DFT results

amorphous HfO2 covered by crystalline HfWN2, with 7 O/nm² at the interface by DFT-r2SCAN (remark: a learned potential made the glass; this method failed its lab check) → effective gate work function φm,eff 4.591 eV
Ba2NBr (R3m) by DFT-HSE06 → calculated band gap 2.26 eV
RbLaO2(10-14) with a Lu(10-10) overlayer by r²SCAN+rVV10 → shortest nearest-neighbor distance across the interface 2.09 Å, interfacial dipole 3.17 eV
Ni6TaZn (P4/mmm, No. 123) by DFT-r2SCAN → volume-normalised absorption cross-section of a small spherical particle in water over 400–700 nm 11 μm²/μm³, volume-normalised absorption cross-section of a small spherical particle in water over 700–1350 nm 2.4 μm²/μm³
AlPSi (P3m1, No. 156), C on the P site, 1c site (2/3, 1/3, 0.42) by r²SCAN with HSE06 band edges → acceptor ionization energy (0/-1) 0.06 eV, (0/-1) level's depth below the conduction band minimum 1.59 eV
CFeSc (P42/mmc, No. 131) by DFT-r2SCAN → bulk elastic modulus 129 GPa
N6TaTm5 (C2/m, No. 12) by r²SCAN+DMFT at 600 K, paramagnetic (remark: 4f moments left out; 4f levels left out) → m*/m_DFT from DMFT 1.03, γ per formula unit (DMFT) 4.9 mJ/(mol K²), instantaneous local moment (DFT+DMFT) 1.481 μ_B, DMFT persistent local moment 0.07 μ_B, DMFT-calculated electronic gap of the paramagnet 0.0 eV
Ir12MnMo3 (P-6m2, No. 187) by DFT-r2SCAN → density 19.21 g cm⁻³, decomposition energy (negative if stable) 4 meV atom⁻¹, crystal binding energy relative to isolated atoms 6.93 eV atom⁻¹, D(EF) 0.62 per eV per atom
NiSi2 (Fm-3m) by DFT-PBEsol → D(E) averaged from about 0.2 eV below to about 0.2 eV above EF 0.298 states/eV per atom, mean magnitude of the group velocity on the Fermi surface 6.564 10⁵ m/s
F11Fe10O9 (P1, No. 1) by r²SCAN+U shifted to the HSE06 gap → calculated absorption onset relative to the band gap 0.05 eV, direct optical absorption onset E_onset at 10 μm⁻¹ 3.39 eV, direct-transition absorption coefficient α(589 nm) 0.067 per μm, limiting efficiency of a 0.5-micrometre-thick solar cell based on the direct absorption spectrum 10.0 %
α-Cs3Sb2Cl9 (P-3m1) by r²SCAN+rVV10 → in-plane electron effective mass m*ab 0.98 m_0, me* along c 0.63 m_0
NaHSO4 (P21/c), holes by r²SCAN+SOC (remark: The holes are so heavy that they may hop rather than move in bands, which the calculation assumes) → peak thermoelectric power factor per relaxation time at 300 K 6.2 ×10¹⁰ W/(m K² s), peak thermoelectric power factor per relaxation time at 600 K 4.5 ×10¹⁰ W/(m K² s), peak thermoelectric power factor per relaxation time at 900 K 3.4 ×10¹⁰ W/(m K² s)